First-principles data

crystal & theory & remark & total dielectric constant (electronic + ionic) \\
\hline
Zn0.49Ga0.32Sn0.19Ox glass & r2SCAN & a learned potential made the glass & 12.435 \\
La0.41Hf0.4Al0.19Ox glass & r2SCAN & a learned potential made the glass & 19.843 \\
Si0.52Na0.31Ti0.17Ox glass & r2SCAN & a learned potential made the glass & 6.538 \\
Si0.64Ca0.28B0.08Ox glass & r2SCAN & a learned potential made the glass & 6.169 \\
Si0.64P0.18Ti0.18Ox glass & r2SCAN & a learned potential made the glass & 5.457 \\
Zr0.7Ta0.3Ox glass & r2SCAN & a learned potential made the glass & 22.094 \\
SiBOx glass (Si:B = 83:17) & r2SCAN & a learned potential made the glass & 3.775 \\
hafnium lanthanum oxynitride glass (Hf0.68La0.32O1.183N0.438) & r2SCAN & a learned potential made the glass & 21.7 \\
Ta0.75Hf0.07Te0.18Ox glass & r2SCAN & a learned potential made the glass & 18.474 \\
Ge–Te–Se glass (33 at.% Ge, 20 at.% Te and 47 at.% Se) & r2SCAN & a learned potential made the glass & 11.8 \\
Nb0.58Si0.42Ox glass & r2SCAN & a learned potential made the glass & 11.892 \\
Zr-Hf-O glass (cation ratio Zr:Hf = 61:39) & r2SCAN & a learned potential made the glass & 21.067 \\